Crystal	Space group	Theory	Result
Sr$_2$Ni$_3$Ge$_2$	Pmma	r2SCAN meta-GGA	unit cell volume 275.0 Å³; number of formula units Z 2
BaCaZr$_2$O$_6$	P4/mmm	PET-MAD-S 1.6 (machine-learned potential)	cell volume 143.4 Å³; number of formula units Z 1; volume per atom 14.34 Å³
CrNiF6	R-3	SevenNet-0 (machine-learned potential)	unit cell volume (hexagonal axes, Z = 3) 319.0 Å³
ordered Al$_{0.5}$Ga$_{0.5}$As	Pmn2$_1$	PET-MAD-S 1.6+D3(BJ) (machine-learned potential)	cell volume V 180.3 Å³; number of atoms in the cell 8
LuScAl2O6	P-3m1	r2SCAN meta-GGA	conventional cell volume (Z = 1) 108.1 Å³
Cs3Ag2I	C2/c	r2SCAN meta-GGA	conventional cell volume 1363 Å³; number of atoms in the cell 24
NaOH·2H$_2$O	I4mm	r2SCAN+rVV10	unit cell volume (18 atoms) 138.4 Å³
Ag$_2$CoAl$_3$	P4/mmm	SCAN+rVV10	unit cell volume 84.78 Å³; number of atoms in the cell 6
K2LiScI6	I4/m	BEEF-vdW	cell volume (20 atoms) 790.9 Å³
cubic cesium iodide	-	DFT (PBE)	volume of the unit cell (Z = 1) 101.7 Å³
Zr$_3$TiOs$_3$Si$_2$	P$\bar{6}$2m	r2SCAN meta-GGA	unit cell volume 149.4 Å³; number of formula units Z 1
BeHBO3	P21	r2SCAN meta-GGA	cell volume (Z = 2) 83.88 Å³; volume per atom 6.990 Å³
Mo$_3$Ge$_2$Sn	P3m1	DFT (PBEsol)	unit-cell volume (Z = 2) 240.0 Å³
Ti$_6$CoSe$_2$	P$\bar{6}$2m	vdW-DF3-opt2	cell volume V 137.4 Å³; number of atoms in the cell 9
NaCu(SO$_4$)$_2$	C2/m	r2SCAN meta-GGA	conventional cell volume (24 atoms) 284.2 Å³
SnSiO$_4$	P2$_1$	DFT (PBEsol)	unit cell volume 176.3 Å³; number of formula units Z 2